Computed values

monoclinic barium vanadium oxide (Ba8V7O22) (space group C2/m) by r²SCAN+U => vibrational entropy (50 K) 92 J/(mol K), vibrational entropy (100 K) 285 J/(mol K), vibrational entropy (200 K) 636 J/(mol K), vibrational entropy (298 K) 906 J/(mol K), vibrational entropy (600 K) 1473 J/(mol K), vibrational entropy (1000 K) 1924 J/(mol K)